Simulation summary

r2SCAN+rVV10 predicts that C14H10Li2O6 (#14) has an elastic modulus c44 of 15.4 GPa, an elastic modulus c55 of 7.2 GPa, an elastic modulus c66 of 1.9 GPa, an elastic modulus c15 of 5.9 GPa, an elastic modulus c25 of -0.4 GPa and an elastic modulus c35 of 2.6 GPa.
r2SCAN+rVV10 gives ZrNiBi (Cmcm) an elastic modulus c44 of 19.6 GPa, an elastic modulus c55 of 37.3 GPa and an elastic modulus c66 of 3.4 GPa.
r2SCAN+U predicts that double perovskite RuNiLa2O6 has an elastic modulus c44 of 77.5 GPa, an elastic modulus c55 of 54.4 GPa, an elastic modulus c66 of 50.7 GPa, an elastic modulus c15 of 3.4 GPa, an elastic modulus c25 of -7.3 GPa and an elastic modulus c35 of -2.5 GPa.
r²SCAN gives Zn3Hf5 (#123) an elastic modulus c11 of 184 GPa, an elastic modulus c12 of 71.3 GPa, an elastic modulus c13 of 104 GPa, an elastic modulus c33 of 149 GPa, an elastic modulus c44 of 102 GPa and an elastic modulus c66 of 54.9 GPa.
r²SCAN predicts that Pd9Hf2Sb (#123) has an elastic modulus c11 of 265 GPa, an elastic modulus c12 of 142 GPa, an elastic modulus c13 of 138 GPa, an elastic modulus c33 of 254 GPa, an elastic modulus c44 of 82.7 GPa and an elastic modulus c66 of 97.1 GPa.
r²SCAN predicts that Ho3Ir3Ga8 (Immm) has an elastic modulus c11 of 201 GPa, an elastic modulus c12 of 74.1 GPa, an elastic modulus c13 of 75.0 GPa, an elastic modulus c22 of 167 GPa, an elastic modulus c23 of 79.4 GPa and an elastic modulus c33 of 192 GPa.
r²SCAN predicts that Au2AgBa6N (#146) has an elastic modulus c11 of 34.0 GPa, an elastic modulus c12 of 19.0 GPa, an elastic modulus c13 of 16.8 GPa, an elastic modulus c33 of 32.3 GPa, an elastic modulus c44 of 8.6 GPa and an elastic modulus c14 of -0.7 GPa.
r²SCAN gives Ir4Ni2Hf2B (#139) an elastic modulus c11 of 456 GPa, an elastic modulus c12 of 154 GPa, an elastic modulus c13 of 187 GPa, an elastic modulus c33 of 384 GPa, an elastic modulus c44 of 104 GPa and an elastic modulus c66 of 99.1 GPa.
r2SCAN+rVV10 gives CoNiTe4 (#10) an elastic modulus c46 of -9.0 GPa.
r2SCAN+U predicts that Co2SrSbF8 (#2) has an elastic modulus c44 of 22.0 GPa, an elastic modulus c55 of 36.0 GPa, an elastic modulus c66 of 24.9 GPa, an elastic modulus c14 of -4.9 GPa, an elastic modulus c15 of -6.4 GPa and an elastic modulus c16 of 0.1 GPa.
r²SCAN gives SnPdSb (#14) an elastic modulus c11 of 102 GPa, an elastic modulus c12 of 47.7 GPa, an elastic modulus c13 of 78.3 GPa, an elastic modulus c22 of 187 GPa, an elastic modulus c23 of 68.8 GPa and an elastic modulus c33 of 149 GPa.
r2SCAN+rVV10 predicts that Ga4MnMgSe8 (#5) has an elastic modulus c44 of 33.4 GPa, an elastic modulus c55 of 15.7 GPa, an elastic modulus c66 of 33.4 GPa, an elastic modulus c15 of -1.7 GPa, an elastic modulus c25 of 0.0 GPa and an elastic modulus c35 of 1.7 GPa.